K3LaY2Se6 (C2/m, No. 12) | r2SCAN+rVV10 | field gradient Vzz (La): 4.57 ×10²¹ V/m² | field gradient's asymmetry (La): 0.01 | quadrupole coupling size (La): 22.8 MHz | highest NQR line (La): 4.88 MHz | field gradient Vzz (Y): 1.05 ×10²¹ V/m² | field gradient's asymmetry (Y): 0.01